First-principles data

When Cr2SiO4 (Fddd) is calculated with rVV10, the unit cell volume (Z = 8) is 622.7 Å³ and the volume per atom is 11.12 Å³.

When ScSbSe2Te (R3m) is calculated with PET-MAD-S 1.6+D3(BJ) (machine-learned potential), the unit cell volume (hexagonal axes) is 401.1 Å³, the number of atoms in the cell is 15 and the volume per atom is 26.74 Å³.

We ran r2SCAN on KLiBeH4 (Pnma) and found that its unit cell volume (Z = 4) is 365.4 Å³.

We ran r2SCAN on La2TbAl6 (C2/m) and found that its unit cell volume (18 atoms) is 418.5 Å³.

When Cu5Sn2S7 (C2) is calculated with r2SCAN, the unit cell volume is 546.6 Å³ and the number of atoms in the cell is 28.

When MgHgS2 (R-3m) is calculated with SG4, the unit cell volume (hexagonal axes) is 285.2 Å³, the number of atoms in the cell is 12 and the volume per atom is 23.77 Å³.

We ran HSE06 on Ba15SrHf4Ti12O48 (R3m) and found that its unit cell volume (hexagonal axes) is 3190 Å³ and its number of formula units Z is 3.

We ran PBEsol on Sc4CNSeS (P2/m) and found that its unit cell volume (8 atoms) is 118.6 Å³.

We ran r2SCAN+rVV10 on RbNaNb2Se4 (P21/m) and found that its unit cell volume is 356.6 Å³, its number of atoms in the cell is 16 and its volume per atom is 22.29 Å³.

We ran r2SCAN on PaTaN3 (Pnma) and found that its unit cell volume is 250.0 Å³ and its number of atoms in the cell is 20.

We ran SevenNet-l3i5 (machine-learned potential) on rock-salt SnSe (Fm-3m) and found that its unit cell volume (Z = 4) is 222.7 Å³.

We ran PBEsol on Pb2STe (R-3m) and found that its unit cell volume (hexagonal axes) is 351.7 Å³, its number of formula units Z is 3 and its volume per atom is 29.31 Å³.

When InGaTe2 (R3m) is calculated with PBE+D3(BJ), the unit cell volume (hexagonal axes) is 389.4 Å³ and the number of formula units Z is 3.

When Zn5SeS4 (I-4m2) is calculated with r2SCAN+rVV10, the unit cell volume is 398.6 Å³, the number of formula units Z is 2 and the volume per atom is 19.93 Å³.

We ran r2SCAN+rVV10 on Au2HgSn3 (P63/mcm) and found that its unit cell volume (Z = 2) is 289.9 Å³.

When Y5Cu2 (C2/c) is calculated with r2SCAN, the unit cell volume (Z = 4) is 746.5 Å³.